DFT results

orthorhombic V₂PdPt in Cmmm was studied in r2SCAN, where its bare intraband plasma frequency ħω_p equals 4.34 eV, its lowest principal unscreened plasma frequency equals 3.70 eV, its lowest bulk plasmon energy equals 11.32 eV, its solar energy absorption of an opaque layer equals 39 %, its fraction of daylight transmitted by a 10-nm-thick film equals 13 % and its width of the hyperbolic region equals 0.00 eV.
monoclinic La₃In₄Ga₂ in C2/m was studied in r2SCAN, where its bare intraband plasma frequency ħω_p equals 3.09 eV, its lowest principal unscreened plasma frequency equals 2.97 eV, its lowest bulk plasmon energy equals 12.04 eV, its solar energy absorption of an opaque layer equals 50 %, its fraction of daylight transmitted by a 10-nm-thick film equals 27 % and its width of the hyperbolic region equals 0.00 eV.